First-principles data

crystal  space group  theory  interband contribution to ε_2 at 3 eV  interband contribution to ε_2 at 5 eV
La2 Mg1 P4 Rh3  P-4m2  r²SCAN  12  8.3